Formula & Space group & Method & Volume of the conventional unit cell (Z = 2) [Å³] \\
\hline
HfNb2Si6 & C222 & r2SCAN & 270.0 \\